Calculated properties

formula  symmetry  theory  result
C1 O8 Si3  P1  MACE-MPA-0 (machine-learned potential)  unit cell volume (Z = 1) 176.5 Å³; volume per atom 14.70 Å³
LiFe2F6  C2  r²SCAN+U  volume of the unit cell 819.4 Å³; number of atoms in the cell 72
CaCu5-type LaNi5  -  BEEF-vdW  volume of the conventional unit cell 87.88 Å³; number of formula units Z 1
Hf3NbN4  Pmmm  r²SCAN+rVV10  cell volume (Z = 1) 90.59 Å³
Cs2 O1  P42/mnm  PET-OMAD-S (machine-learned potential)  conventional cell volume 204.3 Å³; number of atoms in the cell 6; volume per atom 34.05 Å³
ilmenite LiNbO3  -  HSEsol  conventional cell volume (hexagonal axes, Z = 6) 325.8 Å³
beta-LiVAsO5  -  SevenNet-0 (machine-learned potential)  conventional cell volume 381.4 Å³; number of formula units Z 4
Zr2S4Br3Cl  P1  BEEF-vdW  cell volume V (10 atoms) 282.1 Å³
Bi1 In1 O4  Cmcm  SevenNet-0 (machine-learned potential)  conventional cell volume (24 atoms) 382.2 Å³
SrCu2Ga  R-3m  DFT (PBEsol)  cell volume V (hexagonal axes) 243.0 Å³; number of atoms in the cell 12; volume per atom 20.25 Å³
ThCu2Zn9  I41/amd  r2SCAN meta-GGA  volume of the unit cell (Z = 4) 720.0 Å³
Bi1 O3 Sb1  P21/m  r²SCAN+rVV10  unit-cell volume (10 atoms) 171.2 Å³
Hf3 N2 S2 Sc1  P3m1  HSE12s  unit-cell volume 113.5 Å³; number of formula units Z 1
As1 Bi5 Nb5 Ta1  Imm2  DFT (PBEsol)  conventional cell volume (Z = 2) 517.4 Å³; volume per atom 21.56 Å³
Co7 Fe1 Ni4  P-1  r2SCAN meta-GGA  volume of the conventional unit cell (Z = 1) 130.8 Å³
orthorhombic CaCl2  Pnnm  r²SCAN+rVV10  unit cell volume 164.1 Å³; number of atoms in the cell 6
In  Fm-3m  PBEsol+D3(BJ)  unit cell volume (4 atoms) 96.17 Å³
K2 Mo3 O10  C2/c  BLYP  unit cell volume (Z = 4) 1129 Å³; volume per atom 18.81 Å³
Sc2 Ti1 Zn3  Cmmm  HSE03  cell volume 214.1 Å³; number of atoms in the cell 12
SrAgSi  P63/mmc  r²SCAN+SOC  cell volume 151.4 Å³; number of formula units Z 2
YbCo2Ge2  I4/mmm  r2SCAN meta-GGA  volume of the unit cell 154.9 Å³; number of formula units Z 2; volume per atom 15.49 Å³
AsBNP  P3m1  PET-OMat-S (machine-learned potential)  volume of the unit cell 57.14 Å³; number of formula units Z 1; volume per atom 14.29 Å³
Ag2 Ca1 O4  I41/a  N12  unit-cell volume (Z = 4) 351.8 Å³
Bi1 Se4 Ta1  Cm  SCAN  unit cell volume (12 atoms) 328.5 Å³; volume per atom 27.38 Å³